Computed values

[r²SCAN + SOC] alpha-quartz BeF2 (space group P3121), holes (remark: The holes are so heavy that they may hop rather than move in bands, which the calculation assumes): highest power factor over relaxation time (300 K) = 15 ×10¹⁰ W/(m K² s), highest power factor over relaxation time (600 K) = 15 ×10¹⁰ W/(m K² s), highest power factor over relaxation time (900 K) = 15 ×10¹⁰ W/(m K² s)
[r²SCAN + SOC] InAlO3 (space group R-3), holes: highest power factor over relaxation time (300 K) = 28 ×10¹⁰ W/(m K² s), highest power factor over relaxation time (600 K) = 51 ×10¹⁰ W/(m K² s), highest power factor over relaxation time (900 K) = 61 ×10¹⁰ W/(m K² s)
[r²SCAN + SOC] barium gallium oxide (BaGa4O7) (space group Pmn21, #31), mobile electrons: highest power factor over relaxation time (300 K) = 2.5 ×10¹⁰ W/(m K² s), highest power factor over relaxation time (600 K) = 6.9 ×10¹⁰ W/(m K² s), highest power factor over relaxation time (900 K) = 12 ×10¹⁰ W/(m K² s)
[HSE06 + SOC] Zn2PO5H (space group P-1, #2), hole transport: highest power factor over relaxation time (300 K) = 15 ×10¹⁰ W/(m K² s), highest power factor over relaxation time (600 K) = 22 ×10¹⁰ W/(m K² s), highest power factor over relaxation time (900 K) = 24 ×10¹⁰ W/(m K² s)
[HSE06 + SOC] lithium yttrium molybdenum oxide (LiYMo2O8) (space group P-1, #2), mobile electrons (remark: The electrons are so heavy that they may hop rather than move in bands, which the calculation assumes): highest power factor over relaxation time (300 K) = 4.5 ×10¹⁰ W/(m K² s), highest power factor over relaxation time (600 K) = 5.5 ×10¹⁰ W/(m K² s), highest power factor over relaxation time (900 K) = 5.6 ×10¹⁰ W/(m K² s)
[HSE06 + SOC] barium strontium calcium selenide (Ba2SrCaSe4) (space group P2/m, #10), hole transport: highest power factor over relaxation time (300 K) = 6.7 ×10¹⁰ W/(m K² s), highest power factor over relaxation time (600 K) = 20 ×10¹⁰ W/(m K² s), highest power factor over relaxation time (900 K) = 35 ×10¹⁰ W/(m K² s)
[r²SCAN + SOC] Hg2CdSe3 (space group Cc), holes (remark: The undoped crystal's own electrons and holes change the coefficient by 10 μV/K or more up to 10¹⁹ per cm³ at 300 K, up to 10²⁰ at 600 K and up to 10²⁰ at 900 K, and the second set's often at heavier doping and lower temperature too. Those values, of which some even have their sign reversed, hang on the gap, and on giving electrons and holes the same relaxation time. r2SCAN can close a real gap): highest power factor over relaxation time (300 K) = 8.4 ×10¹⁰ W/(m K² s), highest power factor over relaxation time (600 K) = 27 ×10¹⁰ W/(m K² s), highest power factor over relaxation time (900 K) = 47 ×10¹⁰ W/(m K² s)
[r²SCAN + SOC] Ge2S3 (space group Pnma, #62), mobile electrons (remark: The undoped crystal's own electrons and holes change the coefficient by 10 μV/K or more up to 10¹⁸ per cm³ at 600 K and up to 10¹⁹ at 900 K, and the second set's often at heavier doping and lower temperature too. Those values hang on the gap, and on giving electrons and holes the same relaxation time. r2SCAN usually makes a gap too narrow. HSE06 gives these bands a gap of 0.99 eV): highest power factor over relaxation time (300 K) = 21 ×10¹⁰ W/(m K² s), highest power factor over relaxation time (600 K) = 42 ×10¹⁰ W/(m K² s), highest power factor over relaxation time (900 K) = 57 ×10¹⁰ W/(m K² s)
[r²SCAN + SOC] Li3TeO4H (space group P21/m, #11), mobile electrons: highest power factor over relaxation time (300 K) = 12 ×10¹⁰ W/(m K² s), highest power factor over relaxation time (600 K) = 24 ×10¹⁰ W/(m K² s), highest power factor over relaxation time (900 K) = 34 ×10¹⁰ W/(m K² s)
[r²SCAN + SOC] strontium silver gold oxide (Sr2AgAuO4) (space group C2/m, #12), hole transport: highest power factor over relaxation time (300 K) = 30 ×10¹⁰ W/(m K² s), highest power factor over relaxation time (600 K) = 57 ×10¹⁰ W/(m K² s), highest power factor over relaxation time (900 K) = 71 ×10¹⁰ W/(m K² s)
[HSE06 + SOC] Cs6OCl4 (space group R-3c, #167), mobile electrons: highest power factor over relaxation time (300 K) = 2.6 ×10¹⁰ W/(m K² s), highest power factor over relaxation time (600 K) = 7.1 ×10¹⁰ W/(m K² s), highest power factor over relaxation time (900 K) = 13 ×10¹⁰ W/(m K² s)
[HSE06 + SOC] Mg2TeO5 (space group C2/c, #15), mobile electrons: highest power factor over relaxation time (300 K) = 2.7 ×10¹⁰ W/(m K² s), highest power factor over relaxation time (600 K) = 7.4 ×10¹⁰ W/(m K² s), highest power factor over relaxation time (900 K) = 13 ×10¹⁰ W/(m K² s)
[r²SCAN + SOC] yttrium indium hafnium selenide (Y3In3HfSe8) (space group R-3m, #166), mobile electrons (remark: The undoped crystal's own electrons and holes change the coefficient by 10 μV/K or more up to 10¹⁹ per cm³ at 600 K and up to 10¹⁹ at 900 K, and the second set's often at heavier doping and lower temperature too. Those values, of which some even have their sign reversed, hang on the gap, and on giving electrons and holes the same relaxation time. r2SCAN usually makes a gap too narrow. HSE06 gives these bands a gap of 0.60 eV): highest power factor over relaxation time (300 K) = 6.1 ×10¹⁰ W/(m K² s), highest power factor over relaxation time (600 K) = 13 ×10¹⁰ W/(m K² s), highest power factor over relaxation time (900 K) = 19 ×10¹⁰ W/(m K² s)
[r²SCAN + SOC] silver gallium aluminum telluride (Ag2GaAlTe4) (space group I-4, #82), hole transport: highest power factor over relaxation time (with a coefficient of at least 100 microvolt per K, 300 K) = 5.3 ×10¹⁰ W/(m K² s)
[r²SCAN + SOC] cobalt palladium niobium selenide (Co2PdNb4Se12) (space group C2/m, #12), mobile electrons (remark: The undoped crystal's own electrons and holes change the coefficient by 10 μV/K or more up to 10²⁰ per cm³ at 300 K, up to 10²⁰ at 600 K and up to 10²⁰ at 900 K, and the second set's often at heavier doping and lower temperature too. Those values hang on the overlap, and on giving electrons and holes the same relaxation time. r2SCAN can close a real gap): highest power factor over relaxation time (600 K) = 4.4 ×10¹⁰ W/(m K² s), highest power factor over relaxation time (900 K) = 5.9 ×10¹⁰ W/(m K² s)
[r²SCAN + SOC] Na3AlH2P2O9 (space group C2/m, #12), hole transport (remark: The holes are so heavy that they may hop rather than move in bands, which the calculation assumes): highest power factor over relaxation time (300 K) = 1.2 ×10¹⁰ W/(m K² s), highest power factor over relaxation time (600 K) = 0.82 ×10¹⁰ W/(m K² s), highest power factor over relaxation time (900 K) = 1.1 ×10¹⁰ W/(m K² s)